Calculated properties

formula & symmetry & functional & result \\
\hline
SrGeOS$_2$ & P2$_1$2$_1$2$_1$ & DFT (r2SCAN) & O rms displacement from equilibrium along a, ⟨u_a²⟩^(1/2), at 298 K 0.110 Å; rms displacement of O along the b axis at 298 K 0.105 Å; u$_{rms}$ of O along c at 298 K 0.124 Å; S rms displacement from equilibrium along a, ⟨u_a²⟩^(1/2), at 298 K 0.133 Å; rms displacement of S along the b axis at 298 K 0.117 Å; u$_{rms}$ of S along c at 298 K 0.129 Å \\
Gd$_2$NBr$_3$ & P-1 & r2SCAN+rVV10 & Br rms displacement from equilibrium along a, ⟨u_a²⟩^(1/2), at 298 K 0.143 Å; rms displacement of Br along the b axis at 298 K 0.121 Å; u$_{rms}$ of Br along c at 298 K 0.129 Å \\
alpha-copper pyroarsenate & - & DFT (r2SCAN) & Cu rms displacement from equilibrium along a, ⟨u_a²⟩^(1/2), at 298 K 0.120 Å; rms displacement of Cu along the b axis at 298 K 0.073 Å; u$_{rms}$ of Cu along c at 298 K 0.110 Å; As rms displacement from equilibrium along a, ⟨u_a²⟩^(1/2), at 298 K 0.093 Å; rms displacement of As along the b axis at 298 K 0.077 Å; u$_{rms}$ of As along c at 298 K 0.084 Å \\
thallium cadmium chloride (TlCdCl$_3$) & Pnma & r2SCAN+rVV10 & Cl rms displacement from equilibrium along a, ⟨u_a²⟩^(1/2), at 298 K 0.144 Å; rms displacement of Cl along the b axis at 298 K 0.135 Å; u$_{rms}$ of Cl along c at 298 K 0.141 Å \\
KRbS & Pnma & r2SCAN+rVV10 & Rb rms displacement from equilibrium along a, ⟨u_a²⟩^(1/2), at 298 K 0.159 Å; rms displacement of Rb along the b axis at 298 K 0.168 Å; u$_{rms}$ of Rb along c at 298 K 0.171 Å; K rms displacement from equilibrium along a, ⟨u_a²⟩^(1/2), at 298 K 0.168 Å; rms displacement of K along the b axis at 298 K 0.145 Å; u$_{rms}$ of K along c at 298 K 0.143 Å \\
GaZr$_4$C$_2$ & Cmcm & DFT (r2SCAN) & C rms displacement from equilibrium along a, ⟨u_a²⟩^(1/2), at 298 K 0.066 Å; rms displacement of C along the b axis at 298 K 0.069 Å; u$_{rms}$ of C along c at 298 K 0.069 Å \\
hexagonal lithium antimonide & - & DFT (r2SCAN) & u$_{rms}$ of Li along c at 298 K 0.188 Å; square root of the mean-square displacement (MSD) of Li along an axis normal to c at 298 K 0.155 Å; u$_{rms}$ of Sb along c at 298 K 0.104 Å; square root of the mean-square displacement (MSD) of Sb along an axis normal to c at 298 K 0.096 Å \\
Cs2Mo3O10 & C2/c & DFT (r2SCAN) & O rms displacement from equilibrium along a, ⟨u_a²⟩^(1/2), at 298 K 0.174 Å; rms displacement of O along the b axis at 298 K 0.212 Å; u$_{rms}$ of O along c at 298 K 0.169 Å \\
barium nickel tantalate (Ba$_3$NiTa$_2$O$_9$) & P-3m1 & r2SCAN+U & u$_{rms}$ of Ba along c at 298 K 0.075 Å; square root of the mean-square displacement (MSD) of Ba along an axis normal to c at 298 K 0.075 Å; u$_{rms}$ of Ni along c at 298 K 0.067 Å; square root of the mean-square displacement (MSD) of Ni along an axis normal to c at 298 K 0.066 Å; u$_{rms}$ of Ta along c at 298 K 0.051 Å; square root of the mean-square displacement (MSD) of Ta along an axis normal to c at 298 K 0.054 Å \\
Ba5SrO6 & C2/m & DFT (r2SCAN) & O rms displacement from equilibrium along a, ⟨u_a²⟩^(1/2), at 298 K 0.113 Å; rms displacement of O along the b axis at 298 K 0.113 Å; u$_{rms}$ of O along c at 298 K 0.113 Å \\
MgNa$_2$SiO$_4$ & Pna2$_1$ & DFT (r2SCAN) & Na rms displacement from equilibrium along a, ⟨u_a²⟩^(1/2), at 298 K 0.125 Å; rms displacement of Na along the b axis at 298 K 0.148 Å; u$_{rms}$ of Na along c at 298 K 0.103 Å; Mg rms displacement from equilibrium along a, ⟨u_a²⟩^(1/2), at 298 K 0.087 Å; rms displacement of Mg along the b axis at 298 K 0.088 Å; u$_{rms}$ of Mg along c at 298 K 0.082 Å \\
orthorhombic triiron boride & - & DFT (r2SCAN) & Fe rms displacement from equilibrium along a, ⟨u_a²⟩^(1/2), at 298 K 0.062 Å; rms displacement of Fe along the b axis at 298 K 0.064 Å; u$_{rms}$ of Fe along c at 298 K 0.065 Å; B rms displacement from equilibrium along a, ⟨u_a²⟩^(1/2), at 298 K 0.068 Å; rms displacement of B along the b axis at 298 K 0.074 Å; u$_{rms}$ of B along c at 298 K 0.077 Å \\
SnGa$_4$Sb$_2$Te & I-42m & r2SCAN+rVV10 & u$_{rms}$ of Ga along c at 298 K 0.114 Å; square root of the mean-square displacement (MSD) of Ga along an axis normal to c at 298 K 0.114 Å; u$_{rms}$ of Sn along c at 298 K 0.108 Å; square root of the mean-square displacement (MSD) of Sn along an axis normal to c at 298 K 0.109 Å; u$_{rms}$ of Sb along c at 298 K 0.105 Å; square root of the mean-square displacement (MSD) of Sb along an axis normal to c at 298 K 0.104 Å \\
MnLa$_4$OS$_6$ & P6$_3$mc & DFT (r2SCAN) & u$_{rms}$ of La along c at 298 K 0.100 Å; square root of the mean-square displacement (MSD) of La along an axis normal to c at 298 K 0.126 Å; u$_{rms}$ of Mn along c at 298 K 0.123 Å; square root of the mean-square displacement (MSD) of Mn along an axis normal to c at 298 K 0.126 Å; u$_{rms}$ of O along c at 298 K 0.091 Å; square root of the mean-square displacement (MSD) of O along an axis normal to c at 298 K 0.090 Å \\
Cs$_3$BP$_2$ & C2/c & r2SCAN+rVV10 & P rms displacement from equilibrium along a, ⟨u_a²⟩^(1/2), at 298 K 0.152 Å; rms displacement of P along the b axis at 298 K 0.185 Å; u$_{rms}$ of P along c at 298 K 0.150 Å \\
usovite (Al$_2$MgCaBa$_2$F$_{14}$) & - & DFT (r2SCAN) & Mg rms displacement from equilibrium along a, ⟨u_a²⟩^(1/2), at 298 K 0.086 Å; rms displacement of Mg along the b axis at 298 K 0.080 Å; u$_{rms}$ of Mg along c at 298 K 0.079 Å; Al rms displacement from equilibrium along a, ⟨u_a²⟩^(1/2), at 298 K 0.079 Å; rms displacement of Al along the b axis at 298 K 0.076 Å; u$_{rms}$ of Al along c at 298 K 0.080 Å \\
Al$_5$AgSe$_8$ & P-42m & r2SCAN+rVV10 & u$_{rms}$ of Ag along c at 298 K 0.144 Å; square root of the mean-square displacement (MSD) of Ag along an axis normal to c at 298 K 0.169 Å; u$_{rms}$ of Al along c at 298 K 0.110 Å; square root of the mean-square displacement (MSD) of Al along an axis normal to c at 298 K 0.102 Å; u$_{rms}$ of Se along c at 298 K 0.106 Å; square root of the mean-square displacement (MSD) of Se along an axis normal to c at 298 K 0.107 Å \\
β-rubidium silanide & - & DFT (r2SCAN) & H rms displacement from equilibrium along a, ⟨u_a²⟩^(1/2), at 298 K 0.241 Å; rms displacement of H along the b axis at 298 K 0.223 Å; u$_{rms}$ of H along c at 298 K 0.234 Å \\
Dy$_2$OS$_2$ & P2$_1$/c & DFT (r2SCAN) & S rms displacement from equilibrium along a, ⟨u_a²⟩^(1/2), at 298 K 0.084 Å; rms displacement of S along the b axis at 298 K 0.082 Å; u$_{rms}$ of S along c at 298 K 0.084 Å \\
Tb(SO$_4$)F·H$_2$O & P2$_1$/c & DFT (r2SCAN) & F rms displacement from equilibrium along a, ⟨u_a²⟩^(1/2), at 298 K 0.108 Å; rms displacement of F along the b axis at 298 K 0.088 Å; u$_{rms}$ of F along c at 298 K 0.104 Å \\
Al$_3$Zr$_5$N & P6$_3$/mcm & DFT (r2SCAN) & u$_{rms}$ of Zr along c at 298 K 0.076 Å; square root of the mean-square displacement (MSD) of Zr along an axis normal to c at 298 K 0.086 Å; u$_{rms}$ of Al along c at 298 K 0.143 Å; square root of the mean-square displacement (MSD) of Al along an axis normal to c at 298 K 0.079 Å; u$_{rms}$ of N along c at 298 K 0.070 Å; square root of the mean-square displacement (MSD) of N along an axis normal to c at 298 K 0.076 Å \\
DyCo(CN)$_6$·4H$_2$O & Cmcm & r2SCAN+rVV10 & C rms displacement from equilibrium along a, ⟨u_a²⟩^(1/2), at 298 K 0.116 Å; rms displacement of C along the b axis at 298 K 0.119 Å; u$_{rms}$ of C along c at 298 K 0.111 Å; O rms displacement from equilibrium along a, ⟨u_a²⟩^(1/2), at 298 K 0.162 Å; rms displacement of O along the b axis at 298 K 0.182 Å; u$_{rms}$ of O along c at 298 K 0.144 Å \\
AlInTeO$_6$ & P-31c & DFT (r2SCAN) & u$_{rms}$ of O along c at 298 K 0.072 Å; square root of the mean-square displacement (MSD) of O along an axis normal to c at 298 K 0.067 Å \\
La$_2$SrTe$_4$ & I-42d & r2SCAN+rVV10 & u$_{rms}$ of Sr along c at 298 K 0.119 Å; square root of the mean-square displacement (MSD) of Sr along an axis normal to c at 298 K 0.103 Å; u$_{rms}$ of La along c at 298 K 0.094 Å; square root of the mean-square displacement (MSD) of La along an axis normal to c at 298 K 0.101 Å; u$_{rms}$ of Te along c at 298 K 0.099 Å; square root of the mean-square displacement (MSD) of Te along an axis normal to c at 298 K 0.098 Å \\